Simulation summary

crystal & space group & method & coefficient of direct absorption for 589 nm light [per μm] & photovoltaic efficiency limit of a 0.5 μm film from direct optical transitions [%] \\
\hline
RbOsO3 & P63/mmc & r2SCAN shifted to the HSE06 gap & 0.00 & 17.9 \\
Cu2O & Pn-3m & r2SCAN shifted to the HSE06 gap & 0.00 & 6.9 \\
Cl6 Cs2 Pb1 Pd1 & No. 225 & r2SCAN+rVV10 shifted to the HSE06 gap & 43 & 29.4 \\
cubic dicalcium germanide & - & r2SCAN shifted to the HSE06 gap & 20 & 30.2 \\
Ca2Sb2O7 & Fd-3m & r2SCAN shifted to the HSE06 gap & 1.1 & 21.3 \\
Ni1 O6 Rh1 Sr2 & No. 225 & r2SCAN+U shifted to the HSE06 gap & 39 & 28.6 \\
Ca6RuO8 & Fm-3m & r2SCAN shifted to the HSE06 gap & 0.00 & 1.3 \\
Ag3AuSe2 & I4132 & r2SCAN shifted to the HSE06 gap & 22 & 26.6 \\
Ba2 Fe1 La1 O6 & No. 225 & r2SCAN+U shifted to the HSE06 gap & 0.00 & 8.5 \\
As1 Br6 Cs2 Tl1 & No. 225 & r2SCAN+rVV10 shifted to the HSE06 gap & 9.2 & 31.5 \\
A-site-ordered spinel LiInCr4S8 & - & r2SCAN shifted to the HSE06 gap & 2.0 & 18.2 \\
Au3 Bi4 Y3 & No. 220 & r2SCAN+rVV10 shifted to the HSE06 gap & 66 & 20.4 \\